Calculated properties

Q: What does r2SCAN give for monoclinic Fe5Rh6Ge (P2/m)?
A: The energy above hull is 5 meV/atom, the cohesive energy is 5.28 eV/atom, the states at Fermi level is 0.31 per eV per atom, the unenhanced Sommerfeld coefficient is 8.9 mJ/(mol K²) and the density is 10 g/cm³.

Task: estimate the r2SCAN result for cubic Ca6YS8 (Fm-3m).
Answer: energy above hull 97 meV/atom, cohesive energy 4.96 eV/atom, states at Fermi level 0.58 per eV per atom, unenhanced Sommerfeld coefficient 20.4 mJ/(mol K²) and density 2.65 g/cm³

Task: estimate the r2SCAN result for hexagonal TmOs2 (P6_3/mmc) (remark: 4f levels left out).
Answer: energy above hull 0.0 meV/atom, states at Fermi level 0.99 per eV per atom, unenhanced Sommerfeld coefficient 7.02 mJ/(mol K²), density 17.45 g/cm³ and formation energy with spin-orbit coupling -0.474 eV/atom

Q: What does r2SCAN give for monoclinic Ag5Al (P2/m)?
A: The energy above hull is 34 meV/atom, the cohesive energy is 3.01 eV/atom, the states at Fermi level is 0.26 per eV per atom, the unenhanced Sommerfeld coefficient is 3.72 mJ/(mol K²) and the density is 9.27 g/cm³.

Q: What does r2SCAN give for orthorhombic YMgCu (Pnma)?
A: The energy above hull is 31 meV/atom, the cohesive energy is 3.42 eV/atom, the states at Fermi level is 0.64 per eV per atom, the unenhanced Sommerfeld coefficient is 4.50 mJ/(mol K²) and the density is 4.64 g/cm³.

Task: estimate the r2SCAN result for orthorhombic Pd2Cu5Si (Pbam).
Answer: energy above hull 58 meV/atom, cohesive energy 4.24 eV/atom, states at Fermi level 0.30 per eV per atom, unenhanced Sommerfeld coefficient 5.60 mJ/(mol K²) and density 9.31 g/cm³

Task: estimate the r2SCAN result for orthorhombic RhPd14Pt (Amm2).
Answer: energy above hull 26 meV/atom, cohesive energy 4.26 eV/atom, states at Fermi level 1.19 per eV per atom, unenhanced Sommerfeld coefficient 45.0 mJ/(mol K²), density 12.39 g/cm³ and formation energy with spin-orbit coupling 0.018 eV/atom

Q: What does r2SCAN give for orthorhombic Pd8ZnAl2 (Immm)?
A: The energy above hull is 40 meV/atom, the cohesive energy is 4.33 eV/atom, the states at Fermi level is 0.38 per eV per atom, the unenhanced Sommerfeld coefficient is 9.9 mJ/(mol K²) and the density is 9.90 g/cm³.

Task: estimate the r2SCAN result for monoclinic Y6As3TeS2 (C2/m).
Answer: energy above hull 38 meV/atom, cohesive energy 5.39 eV/atom, states at Fermi level 0.33 per eV per atom, unenhanced Sommerfeld coefficient 9.4 mJ/(mol K²), density 5.40 g/cm³ and formation energy with spin-orbit coupling -1.933 eV/atom

When AgGaSe2 (I-42d) is measured, the cohesive energy is 3.651 eV per atom (mass spectrometry) and the density is 5.71 g/cm³ (single crystal).
Q: What does r2SCAN+rVV10 give for orthorhombic AgGaSe2 (silver selenogallate) (Pmn2_1)?
A: The energy above hull is 90 meV/atom, the cohesive energy is 3.33 eV/atom, the states at Fermi level is 0.02 per eV per atom, the unenhanced Sommerfeld coefficient is 0.24 mJ/(mol K²) and the density is 5.62 g/cm³.

Q: What does r2SCAN give for orthorhombic Sc5MgAl6 (Immm)?
A: The energy above hull is 53 meV/atom, the cohesive energy is 4.02 eV/atom, the states at Fermi level is 0.41 per eV per atom, the unenhanced Sommerfeld coefficient is 11.5 mJ/(mol K²) and the density is 2.99 g/cm³.

Q: What does r2SCAN+rVV10 give for Ba2Ag4SnBi3 (P-4m2)?
A: The energy above hull is 24 meV/atom, the cohesive energy is 3.28 eV/atom, the states at Fermi level is 0.32 per eV per atom, the unenhanced Sommerfeld coefficient is 7.7 mJ/(mol K²), the density is 8.55 g/cm³ and the formation energy with spin-orbit coupling is -0.452 eV/atom.

Task: estimate the r2SCAN result for tetragonal Y2RuIr (P4/mmm).
Answer: energy above hull 39 meV/atom, cohesive energy 6.02 eV/atom, states at Fermi level 0.43 per eV per atom, unenhanced Sommerfeld coefficient 4.08 mJ/(mol K²), density 9.93 g/cm³ and formation energy with spin-orbit coupling -0.593 eV/atom

Task: estimate the r2SCAN result for monoclinic LaY2Ni4Ga2 (C2/m).
Answer: energy above hull 8 meV/atom, cohesive energy 4.59 eV/atom, states at Fermi level 0.67 per eV per atom, unenhanced Sommerfeld coefficient 14.22 mJ/(mol K²) and density 6.97 g/cm³

Q: What does r2SCAN+rVV10 give for tetragonal LaZrAs (P4/nmm)?
A: The energy above hull is 70 meV/atom, the cohesive energy is 5.58 eV/atom, the states at Fermi level is 0.44 per eV per atom, the unenhanced Sommerfeld coefficient is 3.09 mJ/(mol K²) and the density is 6.80 g/cm³.

Q: What does r2SCAN give for Ti5RhGa2 (I4/mmm)?
A: The energy above hull is 126 meV/atom, the cohesive energy is 4.77 eV/atom, the states at Fermi level is 0.63 per eV per atom, the unenhanced Sommerfeld coefficient is 11.92 mJ/(mol K²) and the density is 6.43 g/cm³.

Q: What does r2SCAN give for Hf2Ni2Sb (P4/mbm)?
A: The energy above hull is 21 meV/atom, the cohesive energy is 5.48 eV/atom, the states at Fermi level is 0.32 per eV per atom, the unenhanced Sommerfeld coefficient is 3.80 mJ/(mol K²), the density is 11.82 g/cm³ and the formation energy with spin-orbit coupling is -0.568 eV/atom.

Q: What does r2SCAN give for cubic Co17Ni12 (I-43m)?
A: The energy above hull is 100 meV/atom, the cohesive energy is 4.62 eV/atom, the states at Fermi level is 0.87 per eV per atom, the unenhanced Sommerfeld coefficient is 59.7 mJ/(mol K²) and the density is 9.01 g/cm³.

Task: estimate the r2SCAN+rVV10 result for tetragonal LaCoB (P4/nmm).
Answer: energy above hull 0.0 meV/atom, cohesive energy 5.54 eV/atom, states at Fermi level 0.51 per eV per atom, unenhanced Sommerfeld coefficient 3.57 mJ/(mol K²) and density 6.51 g/cm³

Task: estimate the r2SCAN result for tetragonal Sc6NiCu (I4/mmm).
Answer: energy above hull 68 meV/atom, cohesive energy 4.23 eV/atom, states at Fermi level 0.79 per eV per atom, unenhanced Sommerfeld coefficient 14.96 mJ/(mol K²) and density 3.91 g/cm³

Task: estimate the r2SCAN result for tetragonal SrAu4GaAl8 (P4mm).
Answer: energy above hull 0.0 meV/atom, cohesive energy 3.89 eV/atom, states at Fermi level 0.30 per eV per atom, unenhanced Sommerfeld coefficient 9.9 mJ/(mol K²), density 7.22 g/cm³ and formation energy with spin-orbit coupling -0.568 eV/atom

Q: What does r2SCAN give for trigonal HfTiAsP (P-3m1)?
A: The energy above hull is 9 meV/atom, the cohesive energy is 5.61 eV/atom, the states at Fermi level is 0.29 per eV per atom, the unenhanced Sommerfeld coefficient is 2.76 mJ/(mol K²), the density is 7.88 g/cm³ and the formation energy with spin-orbit coupling is -1.286 eV/atom.

Q: What does r2SCAN give for orthorhombic Zr3NiS (Pnma)?
A: The energy above hull is 82 meV/atom, the cohesive energy is 5.79 eV/atom, the states at Fermi level is 0.74 per eV per atom, the unenhanced Sommerfeld coefficient is 8.80 mJ/(mol K²) and the density is 6.54 g/cm³.

Q: What does r2SCAN give for tetragonal EuRh2GeSi (I4mm)?
A: The energy above hull is 0.0 meV/atom, the cohesive energy is 5.31 eV/atom, the states at Fermi level is 0.51 per eV per atom, the unenhanced Sommerfeld coefficient is 6.05 mJ/(mol K²) and the density is 8.60 g/cm³.